Within r2SCAN+rVV10, Ir7Al in Fm-3m is found to have a mean atomic volume of 14.1 Å³/atom. Cd4SiSe6 in Cc was studied in r2SCAN+rVV10, where its Cd 4d orbital occupancy per atom equals 10, its DOS-weighted average of E − E_VBM over occupied Cd 4d states equals -7.88 eV, its Si 3p orbital occupancy per atom equals 2.3, its Se 4p orbital occupancy per atom equals 4.9 and its DOS-weighted average of E − E_VBM over occupied Se 4p states equals -2.06 eV. wolframite-type ScNbO4 was studied in Slack's formula on r2SCAN's elastic constants, where its lattice thermal conductivity at 300 K from the Slack model equals 6.4 W m⁻¹ K⁻¹. Within r²SCAN, Ce3HfSb5 in P6_3/mcm (remark: the magnetic order is undecided) is found to have a net magnetization of 0.11 μB/atom. Si 2p core-level photoemission in NiSi2 in Fm-3m (reference: silicon, in space group 227) was studied in r²SCAN, where its core-level binding energy referenced to the Fermi level equals 99.98 eV, its BE shift equals 1.19 eV, its initial-state core-level shift equals 1.64 eV and its screening contribution to ΔEB equals -0.45 eV. La3YAg2 in Pmc2_1 was studied in r²SCAN, where its lightness in the CIE L*a*b* color space equals 83, its color coordinate a* equals -2, its b* value equals 7 and its chroma in the CIE L*a*b* colour space equals 7. Within r2SCAN+rVV10, AgAlTe2(110)/CuInTe2(110) is found to have a W_sep of 0.88 J/m², a shortest interatomic distance across the interface of 2.60 Å and an interfacial dipole of 0.08 eV. Y2NbPt3Ge4 in P-4m2 was studied in r²SCAN, where its mean Bader effective charge QB of Y equals 1.81 e, its mean Bader effective charge QB of Nb equals 1.00 e, its mean Bader effective charge QB of Pt equals -1.43 e and its mean Bader effective charge QB of Ge equals -0.08 e. Within mBEEF, Ca2NiPtO6 in P-3m1 is found to have a calculated band gap of 1.43 eV. α-Mn2SiO4 was studied in r2SCAN+U, where its specific heat capacity at constant volume cV (T = 298 K) equals 0.628 J/(g K). Within HSE, K3LiGe4 in Pnma is found to have a calculated band gap of 1.69 eV. Ba2ScGaTe5 in Cmc2_1 was studied in r2SCAN+rVV10 shifted to the HSE06 gap, where its static refractive index n(0) equals 2.83, its high-frequency dielectric constant equals 7.98, its n at 589 nm equals 3.18, its Δn (long-wavelength limit) equals 0.145, its birefringence value (Δn) at λ = 589 nm equals 0.290 and its photon energy at which the direct absorption coefficient reaches 1 μm⁻¹ equals 1.30 eV.